Computed values

We ran PBE on NiCu₂ (space group I4/mmm, no. 139) and found that its cell volume is 69.25 Å³ and its number of atoms in the cell is 6. We ran B3LYP on gadolinium aluminate perovskite and found that its cell volume is 212.4 Å³ and its number of formula units Z is 4. We ran PET-OMat-S+D3(BJ) (machine-learned potential) on ordered In₀.₅Ga₀.₅P (space group P3m1, no. 156) and found that its cell volume is 91.41 Å³, its number of atoms in the cell is 4 and its volume per atom is 22.85 Å³. When PbMo5Ge6 (space group P3m1) is calculated with PBE, the cell volume is 245.5 Å³ and the number of formula units Z is 1. When Rb3PmEr2S6 (space group C2/m) is calculated with r2SCAN+rVV10, the cell volume (Z = 2) is 649.7 Å³. When CuAl₂ (copper dialuminide) (space group Immm, no. 71) is calculated with r2SCAN, the cell volume (6 atoms) is 85.44 Å³ and the volume per atom is 14.24 Å³. When Sc₂GaAlN₄ (space group P3m1, no. 156) is calculated with PET-OMAD-S+D3(BJ) (machine-learned potential), the cell volume is 97.93 Å³ and the number of formula units Z is 1. We ran r2SCAN+U on NiNb₂O₄(SeO₃)₂ (space group P1̄, no. 2) and found that its cell volume (Z = 1) is 196.6 Å³.